* ZnAl (space group P63/mmc): r²SCAN, from the optical spectrum plasma energy of the free electrons 8.15 eV
* Ga9Co2Dy3 (space group Immm, #71): r²SCAN, from the optical spectrum plasma energy of the free electrons 2.06 eV
* Pr4InTe3 (space group Pm-3m): r²SCAN+rVV10, from the optical spectrum plasma energy of the free electrons 3.06 eV
* Be5Cu5Pd2 (space group P-3m1, #164): r²SCAN, from the optical spectrum plasma energy of the free electrons 8.25 eV
* Ga5CoSc (space group P4/mmm, #123): r²SCAN, from the optical spectrum plasma energy of the free electrons 4.74 eV
* NiAs-type ScTe (space group P63/mmc), wavelength: 633, thickness: 10: r²SCAN, from the optical spectrum plasma energy of the free electrons 3.13 eV